Ca₂NiWO₆ (space group C2/m) by r²SCAN+U => distance to the next valence band of its spin 0.00 eV
YFe(AsO₄)₂ (space group I4̄m2) by r²SCAN+U => distance to the next valence band of its spin 0.00 eV
MnSnO(PO₄) (space group P1̄) by r²SCAN+U => distance to the next valence band of its spin 0.22 eV
Sr₂CrO₄ (space group P2₁/c) by r²SCAN+U => distance to the next valence band of its spin 0.00 eV
MgMnMo₂N₄ (space group P2/c) by r2SCAN meta-GGA => distance to the next valence band of its spin 0.37 eV
Rb₄InU₃O₁₂ (space group I4/mmm) by r²SCAN+U => distance to the next valence band of its spin 1.09 eV, distance to the valence top of the other spin 1.01 eV
MnO(SO4) (space group P-1) by r²SCAN+U => distance to the next valence band of its spin 0.04 eV
CrSbTe₃ (space group Pnma) by r²SCAN+rVV10 => distance to the next valence band of its spin 0.09 eV
SrV13O18 (space group P1) by r²SCAN+U => distance to the next valence band of its spin 0.01 eV
MnPtHfO₆ (space group P4₂nm) by r²SCAN+U => distance to the next valence band of its spin 0.00 eV